Calculated properties

formula; theory; remark; result
P63/mmc V2GaC(0001) on P-3m1 Co2AlSi2(0001); r2SCAN+rVV10; -; "ideal work of separation (W_sep) 4.40 J/m^2; closest atomic contact across the interface 2.32 angstrom; ΔΦ (V2GaC relative to Co2AlSi2) -0.259 eV"
rutile IrO2(110) on top of hexagonal La(0001); r2SCAN+rVV10; -; "ideal work of separation (W_sep) 5.38 J/m^2; closest atomic contact across the interface 2.29 angstrom; ΔΦ (IrO2 relative to La) 2.78 eV"
tetragonal TiAl3(112) on top of orthorhombic AlInN2(010) [wurtzite (10-10)]; r2SCAN+rVV10; this method failed a lab check: work of separation; ideal work of separation (W_sep) 2.30 J/m^2
Pnna SnWO4(110) on Pnma Ca2Sn(101); r2SCAN+rVV10; -; "ideal work of separation (W_sep) 1.62 J/m^2; closest atomic contact across the interface 2.15 angstrom; potential step due to the interface dipole 1.30 eV"
rhombohedral BaTiO3(11-20) on top of β-ZrMo2O8(001); r2SCAN+rVV10; -; "ideal work of separation (W_sep) 1.14 J/m^2; closest atomic contact across the interface 2.00 angstrom; potential step due to the interface dipole -0.69 eV"
cubic Ge(110) on top of tetragonal CuInS2(110); r2SCAN+rVV10; -; "ideal work of adhesion 1.68 J/m^2; minimum atom–atom separation across the interface 2.33 angstrom; interface dipole barrier 0.00 eV"
Fm-3m Ba2MgWO6(110) on F-43m BeTe(110); r2SCAN+rVV10; -; "ideal work of separation (W_sep) 0.82 J/m^2; closest atomic contact across the interface 1.55 angstrom; potential step due to the interface dipole -1.79 eV"
cubic Pd13Te3(100) on top of orthorhombic Rb2P3(011); r2SCAN+rVV10; this method failed a lab check: work of separation; ideal work of separation (W_sep) 1.84 J/m^2
L21 Co2FeAl(110) on top of perovskite YScO3(001); r2SCAN+rVV10; this method failed a lab check: work of separation; ideal work of separation (W_sep) 1.65 J/m^2
cubic BaSnO3(110) on top of monoclinic ScNbO4(110), lattice match 2; r2SCAN+rVV10; -; "ideal work of separation (W_sep) 1.80 J/m^2; closest atomic contact across the interface 1.90 angstrom; potential step due to the interface dipole -0.402 eV"
tetragonal Ni3P(110) on top of cubic TiC(100); r2SCAN+rVV10; -; "ideal work of separation (W_sep) 3.24 J/m^2; closest atomic contact across the interface 1.91 angstrom; ΔΦ (Ni3P relative to TiC) 0.255 eV"
rhombohedral RbErO2(0001) on top of zircon-type HfSiO4(100); r2SCAN+rVV10; -; "ideal work of separation (W_sep) 0.321 J/m^2; closest atomic contact across the interface 3.13 angstrom; potential step due to the interface dipole -1.34 eV"
Pnnm InS(010) on P-3m1 AgScSe2(10-12); r2SCAN+rVV10; -; "ideal work of separation (W_sep) 0.976 J/m^2; closest atomic contact across the interface 2.44 angstrom; potential step due to the interface dipole 1.50 eV"
cubic LiBr(100) on top of orthorhombic HfGeTe4(010), lattice match 2; r2SCAN+rVV10; -; "ideal work of separation (W_sep) 0.160 J/m^2; closest atomic contact across the interface 3.06 angstrom; potential step due to the interface dipole 0.237 eV"
orthorhombic AuSn4(010) on top of hexagonal Pt2Ge(10-11); r2SCAN+rVV10; -; "ideal work of separation (W_sep) 2.24 J/m^2; closest atomic contact across the interface 2.61 angstrom; ΔΦ (AuSn4 relative to Pt2Ge) -0.671 eV"
cubic ZnAl2O4(100) on top of rock-salt NiO(100); r2SCAN+rVV10; -; "ideal work of separation (W_sep) 1.69 J/m^2; closest atomic contact across the interface 1.80 angstrom; potential step due to the interface dipole 1.15 eV"
I4/mcm Zr2Si(101) on P63/mmc Sr(10-11); r2SCAN+rVV10; -; "ideal work of separation (W_sep) 1.41 J/m^2; closest atomic contact across the interface 3.00 angstrom; ΔΦ (Zr2Si relative to Sr) 0.79 eV"
rhombohedral LiRhO2(0001) on top of tetragonal CuInSe2(103); r2SCAN+rVV10; -; "ideal work of separation (W_sep) 0.642 J/m^2; closest atomic contact across the interface 2.16 angstrom; potential step due to the interface dipole -2.56 eV"
PbFCl-type BaHCl(101) on top of tetragonal Ga2AsP(100) [zincblende (110)]; r2SCAN+rVV10; -; "ideal work of separation (W_sep) 0.69 J/m^2; closest atomic contact across the interface 1.69 angstrom; potential step due to the interface dipole -1.51 eV"
CsCl-type NdCd(111) on top of monoclinic ZnSiO3(100); r2SCAN+rVV10; this method failed a lab check: work of separation; ideal work of separation (W_sep) 2.83 J/m^2
CuAu(101)/Ta-ended tungsten carbide-structured TaN(10−12) stack; r2SCAN+rVV10; -; "separation work 3.53 J/m^2; work of adhesion (capped at twice the metal surface energy) 2.81 J/m^2; Young's contact angle 0 deg; vertical distance across the interface 1.85 angstrom"
Fm-3m Al(111) on R-3m Bi2Te2Se(0001); r2SCAN+rVV10; this method failed a lab check: work of separation; ideal work of separation (W_sep) 0.440 J/m^2
tetragonal CuInSe2(101) on top of orthorhombic AlO2H(100); r2SCAN+rVV10; -; "ideal work of separation (W_sep) 0.23 J/m^2; closest atomic contact across the interface 2.39 angstrom; potential step due to the interface dipole 0.61 eV"
cubic LaS(100) on top of c-BN(100); r2SCAN+rVV10; this method failed a lab check: work of separation; ideal work of separation (W_sep) 2.79 J/m^2
trigonal Nd2O2S(01-11) on top of tetragonal InGaSb2(100) [zincblende (110)]; r2SCAN+rVV10; -; "ideal work of separation (W_sep) 0.37 J/m^2; closest atomic contact across the interface 2.27 angstrom; potential step due to the interface dipole -0.74 eV"
tetragonal VNi3(112) on top of fluorite-type NiSi2(111); r2SCAN+rVV10; -; "ideal work of separation (W_sep) 3.82 J/m^2; closest atomic contact across the interface 2.13 angstrom; ΔΦ (VNi3 relative to NiSi2) 0.44 eV"
fcc Al(100) on top of tetragonal TeO2(100); r2SCAN+rVV10; this method failed a lab check: work of separation; ideal work of separation (W_sep) 2.51 J/m^2
Pd(111)/B-ended Ta2B(001) stack; r2SCAN+rVV10; this method failed its lab check; "separation work 4.49 J/m^2; work of adhesion (capped at twice the metal surface energy) 3.78 J/m^2; Young's contact angle 0 deg"
Pm-3m YbHg(110) on P63/mmc Mg(10-11); r2SCAN+rVV10; -; "ideal work of separation (W_sep) 1.66 J/m^2; closest atomic contact across the interface 2.91 angstrom; ΔΦ (YbHg relative to Mg) -0.447 eV"
tetragonal TaMoN(001) on top of cubic PtAl(100); r2SCAN+rVV10; -; "ideal work of separation (W_sep) 1.75 J/m^2; closest atomic contact across the interface 2.10 angstrom; ΔΦ (TaMoN relative to PtAl) -1.84 eV"
hexagonal NbSi2(10-10) on top of PbFCl-type NdSF(001); r2SCAN+rVV10; this method failed a lab check: work of separation; ideal work of separation (W_sep) 1.25 J/m^2
β-NaN3(11-20) on top of cubic ZrOS(110); r2SCAN+rVV10; -; "ideal work of separation (W_sep) 0.855 J/m^2; closest atomic contact across the interface 2.24 angstrom; potential step due to the interface dipole -1.19 eV"